First-principles data

## Zr4Ca3NaN8 (R-3m)
GGA-PBEsol results
volume of the unit cell (hexagonal axes, 48 atoms): 622.6 Å³

## Ir3SrBa4O12 (C2/m)
r²SCAN results
volume of the unit cell (40 atoms): 613.6 Å³

## Zn3Y2 (Cmmm)
r²SCAN results
volume of the unit cell (10 atoms): 211.2 Å³

## Ti2MnO5 (C2/c)
r²SCAN+U results
volume of the unit cell: 353.3 Å³
number of atoms in the cell: 32

## TiHfGe2O8 (C222)
GGA-PBEsol results
volume of the unit cell: 279.8 Å³
number of atoms in the cell: 24
volume per atom: 11.66 Å³

## IrTi2TaO8 (Pmmm)
r²SCAN results
volume of the unit cell (Z = 1): 131.3 Å³

## TiO2 (titanium dioxide) (P6_222)
GGA-PBE results
volume of the unit cell (Z = 3): 181.5 Å³
volume per atom: 20.16 Å³

## Zr5HfMg3N3 (Cm)
HSE results
volume of the unit cell: 426.7 Å³
number of atoms in the cell: 24

## thiospinel Ni2CuS4
GGA-PBE results
volume of the unit cell (56 atoms): 883.8 Å³
volume per atom: 15.78 Å³

## ZrGa3LaCa2Si2O14 (C2)
HSE results
volume of the unit cell: 587.9 Å³
number of formula units Z: 2
volume per atom: 12.78 Å³

## CdMg4S5 (P3m1)
r²SCAN results
volume of the unit cell: 464.4 Å³
number of formula units Z: 2

## Sn2ScSrSi2 (Amm2)
DFT-LDA results
volume of the unit cell: 267.3 Å³
number of atoms in the cell: 12
volume per atom: 22.27 Å³

## FeLi2O3 (Cc)
r²SCAN+U results
volume of the unit cell (Z = 8): 417.1 Å³

## TaMg2N3 (C2/c)
r²SCAN results
volume of the unit cell (Z = 4): 293.6 Å³

## InCuMg2S4 (I-42m)
PET-OMat-S (machine-learned potential) results
volume of the unit cell: 358.1 Å³
number of atoms in the cell: 16

## Ga4N3P (I-42m)
GGA-PBEsol results
volume of the unit cell (Z = 2): 212.1 Å³
volume per atom: 13.26 Å³

## Ru3Pt (R-3m)
MACE-MPA-0 (machine-learned potential) results
volume of the unit cell (hexagonal axes, 12 atoms): 172.8 Å³

## Zr4O4TeS3 (Cm)
r²SCAN+D3(BJ) results
volume of the unit cell: 407.9 Å³
number of formula units Z: 2
volume per atom: 17.00 Å³

## C8H20Cl2N2O3Pt (P-1)
r²SCAN+rVV10 results
volume of the unit cell (Z = 2): 642.2 Å³

## CoMnP4 (P2/m)
SevenNet-0 (machine-learned potential) results
volume of the unit cell (6 atoms): 78.74 Å³

## Sr2As (I4/mmm)
r²SCAN+rVV10 results
volume of the unit cell: 387.6 Å³
number of formula units Z: 4

## Hg3SiF6 (P2/m)
r²SCAN+rVV10 results
volume of the unit cell (Z = 1): 168.2 Å³
volume per atom: 16.82 Å³

## Heusler GaHfCo2
r²SCAN results
volume of the unit cell (16 atoms): 218.2 Å³

## PtPdSr2H8 (C2/m)
r²SCAN results
volume of the unit cell: 296.0 Å³
number of atoms in the cell: 24
volume per atom: 12.34 Å³